Calculations on monoclinic Cd2SSe [Cm] with PET-OMAD-S (machine-learned potential) yield a cell volume V (16 atoms) of 422.4 Å³ and a volume per atom of 26.40 Å³.
With r²SCAN, we obtain for rhombohedral In3Ga2P2As3 [R3m] a conventional cell volume (hexagonal axes) of 753.4 Å³ and a number of formula units Z of 3.
Calculations on tetragonal SrMoS4 (strontium molybdenum sulfide) [I41/a] with r²SCAN+D3(BJ)-ATM yield a unit cell volume (24 atoms) of 618.1 Å³ and a volume per atom of 25.76 Å³.
Calculations on cubic Ge3Sb4 [Fd-3m] with PET-OMAD-S (machine-learned potential) yield a unit cell volume (Z = 8) of 1573 Å³.
With r²SCAN, we obtain for trigonal TaMo2SiC4 [P3m1] a unit cell volume of 98.17 Å³ and a number of atoms in the cell of 8.
With MACE-MPA-0 (machine-learned potential), we obtain for Ti4CN [I-4m2] a volume of the unit cell (12 atoms) of 157.4 Å³.
Calculations on tetragonal intermetallic AuNi5Sn2 [I4/mmm] with PBEsol yield a volume of the conventional unit cell (Z = 2) of 214.7 Å³ and a volume per atom of 13.42 Å³.
With PBEsol, we obtain for TlC4O2F2 [P-1] a cell volume of 246.0 Å³, a number of atoms in the cell of 18 and a volume per atom of 13.67 Å³.
Calculations on cubic intermetallic TaCo4Rh [F-43m] with r²SCAN yield a unit cell volume of 295.4 Å³ and a number of formula units Z of 4.
With vdW-DF-cx, we obtain for tetragonal YTiGe (yttrium titanium germanide) [I4/mmm] a unit cell volume (12 atoms) of 244.9 Å³.
Calculations on tetragonal intermetallic Ta5Cr [P4/mmm] with SevenNet-l3i5 (machine-learned potential) yield a cell volume V (Z = 1) of 103.4 Å³.
With SevenNet-l3i5 (machine-learned potential), we obtain for monoclinic NiPtTe10 (nickel platinum telluride) [C2/m] a unit cell volume of 715.1 Å³ and a number of formula units Z of 2.